Simulation summary

## Si3Ge2C in Cmc21
DFT-r2SCAN results
volume of the unit cell (Z = 4): 402.2 Å³

## TiNi2S4 in Imma
DFT-r2SCAN results
volume of the unit cell: 469.0 Å³
number of atoms in the cell: 28

## Co2Ag3Ru in P3m1
PET-OMat-S (machine-learned potential) results
volume of the unit cell (6 atoms): 88.89 Å³

## HgCd3S2Se2 in R-3m
MACE-MPA-0 (machine-learned potential) results
volume of the unit cell (hexagonal axes): 541.0 Å³
number of formula units Z: 3

## VGa3O7 in R3m
DFT-HSE06 results
volume of the unit cell (hexagonal axes, 33 atoms): 392.4 Å³

## AuAg4Al in Cmmm
EAM (force field) results
remark: doubtful: it relaxed to a cell whose proportions differ from the given one's by over 8%
volume of the unit cell (Z = 2): 201.8 Å³

## ScLiK2P2 in Pccm
HSEsol results
volume of the unit cell: 297.6 Å³
number of formula units Z: 2
volume per atom: 24.80 Å³

## scandium tantalate (ScTaO4) in Cmmm
DFT-HSE06 results
volume of the unit cell: 142.1 Å³
number of atoms in the cell: 12

## Fe2Ca11N10 in Cm
DFT-r2SCAN results
volume of the unit cell: 802.7 Å³
number of atoms in the cell: 46

## CaC2-type lanthanum dicarbide
PET-MAD (a learned potential that was trained on r2SCAN), at its own relaxed structure and not DFT's results
volume of the unit cell (Z = 2): 103.3 Å³

## Ni2Mg2LiSb2 in P-4m2
DFT-r2SCAN results
volume of the unit cell (7 atoms): 116.1 Å³

## CdHgBeSe3 in Imm2
DFT-PBEsol results
volume of the unit cell: 289.3 Å³
number of atoms in the cell: 12